Calculated properties

Formula & Symmetry & Functional & Volume of the conventional unit cell [Å³] & Number of formula units Z & Volume per atom [Å³] \\
\hline
La3RhNi2Sn3 & P-62m & SevenNet-0 (machine-learned potential) & 203.0 & 1 & 22.55 \\